First-principles data

DFT-r2SCAN gives Cr2Pt3 (I4/mmm) (remark: doubtful: it relaxed to a cell whose proportions differ from the given one's by over 8%) a net magnetic moment μ of 1.38 μ_B/atom. DFT-r2SCAN gives tetragonal Mn-Pd-Ag compound MnPd2Ag (P4/mmm, No. 123) an intraband plasma frequency of 4.06 eV, a root-mean-square Fermi velocity of 5.38 ×10⁵ m/s, a ρλ of 19.1 ×10⁻¹⁶ Ω m², a min. plasma freq. of 4.03 eV, a maximum plasma frequency of 4.12 eV and a best-axis ρλ of 18.9 ×10⁻¹⁶ Ω m². DFT-r2SCAN gives tetragonal Dy-Mg-Sn compound DyMgSn (I4/mmm, No. 139) a 5d orbital population per Dy atom (occupied states) of 2.3, a barycentre of the filled part of the Dy 5d band referenced to the Fermi energy of -1.76 eV, a 5s orbital population per Sn atom (occupied states) of 1.5, a barycentre of the filled part of the Sn 5s band referenced to the Fermi energy of -7.49 eV, a 5p orbital population per Sn atom (occupied states) of 3.5 and a barycentre of the filled part of the Sn 5p band referenced to the Fermi energy of -2.13 eV. r2SCAN+rVV10 gives C20H22CdN8O6 (P-1) an elastic tensor component C11 of 33.1 GPa, an elastic tensor component C12 of 11.6 GPa, an elastic tensor component C13 of 12.9 GPa, an elastic tensor component C22 of 19.9 GPa, an elastic tensor component C23 of 12.5 GPa and an elastic tensor component C33 of 16.4 GPa. DFT-r2SCAN gives monoclinic francium potassium fluoride FrK5F6 (C2/m, No. 12) a hole effective mass at 2° from [10−1] of 12 m_e and a hole effective mass at 2° from [101] of 26 m_e. r2SCAN with HSE06 band edges predicts that a Be substitutional on B in chalcopyrite CuBSe2 (in the growth that favours it most) has a defect formation energy E^f for a mid-gap Fermi level of -0.69 eV. DFT-PBEsol gives tetragonal uranium osmium carbide U2OsC2 (I4/mmm, No. 139) (+3.6% biaxial strain in the (001) plane) a density of states within about 0.2 eV of the Fermi energy of 1.583 states/eV per atom, a maximum local spin moment of 0.154 Bohr magnetons, a strain energy per atom of 43.86 meV per atom and an average in-plane stress (σ_xx + σ_yy)/2 (tensile > 0) of 12.86 GPa. DFT-r2SCAN predicts that gunningite (ZnSO4·H2O) (at 300 K) has a frequency at which the normalised accumulated lattice thermal conductivity for 100 nm crystallites reaches 50% of 70 1/cm. DD-RSH-CAM gives a Ga antisite on the Cu site in hexagonal copper gold gallium oxide CuAuGa2O4 (P-6m2, No. 187) (remark: further charges may be stable) an E(0/+) - E_VBM of 1.39 eV and an E_CBM - E(0/+) of 0.49 eV. DFT-HSE06 gives trigonal KLa(SO4)2·H2O (P3_221, No. 154) a calculated E_g of 7.66 eV. DFT-HSE06 gives p-type carriers in rhombohedral DyOF (R-3m, No. 166) a S (900 K, doping 1e+18 cm⁻³) of 811 uV/K, a S (900 K, doping 1e+19 cm⁻³) of 613 uV/K, a S (900 K, doping 1e+20 cm⁻³) of 414 uV/K and a S (900 K, doping 1e+21 cm⁻³) of 217 uV/K. r2SCAN+U predicts that Y6NpO12 (R-3) has a ΔH_f of -3.83 eV/atom.